Simulation summary

Formula & Space group & System & Functional & Remark & Result \\
\hline
ScMgNaGe$_{2}$Se$_{6}$ & #149 & - & HSE06 & - & calculated lowest direct bandgap 2.47 eV; calculated band-gap energy (incl. SOC) 2.36 eV \\
Pt$_{2}$Sc$_{5}$Sb (001) & #140 & - & r2SCAN & - & surface energy γ 0.97 J/m² \\
GaPtPdMn & #119 & - & r2SCAN & - & Mn-site V$_{zz}$ 0.51 ×10²¹ V/m²; Mn quadrupolar asymmetry parameter η$_{Q}$ 0.00; unsigned quadrupole coupling constant (QCC) of Mn 4.06 MHz; position of the highest-frequency peak in the manganese NQR spectrum 1.22 MHz; Pd-site V$_{zz}$ -2.86 ×10²¹ V/m²; Pd quadrupolar asymmetry parameter η$_{Q}$ 0.27 \\
Ga$_{12}$Fe$_{7}$ & #2 & - & r2SCAN & - & 3d-projected electron count per Fe site in the occupied bands 6.8; occupied Fe 3d band center relative to the Fermi level -2.69 eV; 4s-projected electron count per Ga site in the occupied bands 1.1; occupied Ga 4s band center relative to the Fermi level -6.74 eV; 4p-projected electron count per Ga site in the occupied bands 2.2; occupied Ga 4p band center relative to the Fermi level -4.40 eV \\
Si–As–Te–Se glass (27 at.% Si, 19 at.% As, 31 at.% Te and 23 at.% Se) & - & - & r2SCAN+rVV10 & a learned potential made the glass & material density 4.142 g/cm³; modulus of elasticity 18.337 GPa; CN_avg 2.733; average nearest-neighbor bond length 2.450 Å; formation energy -0.094 eV per atom \\
ZnAuTi & #194 & - & WC & - & average DOS within approximately ±0.2 eV of the Fermi level 0.607 states/eV per atom \\
Zr$_{3}$HfO$_{8}$ & #1 & $\mathrm{N_{O}}$, Wyckoff site 1a, x = 0.34, y = 0.36, z = 0.4 & HSE06 & further charges may be stable & 300 K emission peak width (FWHM) for capture of a CBM electron by the 0 charge state 0.68 eV \\
InLa$_{3}$S$_{6}$ & #36 & - & r2SCAN+rVV10 and r2SCAN & - & elastic stiffness C11 107 GPa; elastic stiffness C12 38.7 GPa; elastic stiffness C13 43.7 GPa; elastic stiffness C22 93.2 GPa; elastic stiffness C23 39.0 GPa; elastic stiffness C33 116 GPa \\